First-principles data

[r²SCAN] BaSrPtAg [Amm2]: ΔE_hull = 42 meV atom⁻¹, cohesion energy = 3.67 eV/atom, DOS at the Fermi level = 0.44 per eV per atom, Sommerfeld parameter γ from the bare DOS at EF = 4.16 mJ/(mol K²), density ρ = 7.20 g/cm³, formation energy E_f calculated with spin–orbit coupling (SOC) = -0.537 eV/atom
[r²SCAN] Ba4In5 [P63/mmc]: ΔE_hull = 41 meV atom⁻¹, cohesion energy = 2.80 eV/atom, DOS at the Fermi level = 0.39 per eV per atom, Sommerfeld parameter γ from the bare DOS at EF = 8.19 mJ/(mol K²), density ρ = 5.63 g/cm³
[r²SCAN] Fe3RhSb8 [P2/m]: ΔE_hull = 85 meV atom⁻¹, cohesion energy = 3.38 eV/atom, DOS at the Fermi level = 0.28 per eV per atom, Sommerfeld parameter γ from the bare DOS at EF = 7.8 mJ/(mol K²), density ρ = 8.05 g/cm³, formation energy E_f calculated with spin–orbit coupling (SOC) = -0.060 eV/atom
[r²SCAN] La5CoAg2 [Pbam]: ΔE_hull = 23 meV atom⁻¹, cohesion energy = 3.90 eV/atom, DOS at the Fermi level = 1.14 per eV per atom, Sommerfeld parameter γ from the bare DOS at EF = 21.52 mJ/(mol K²), density ρ = 6.69 g/cm³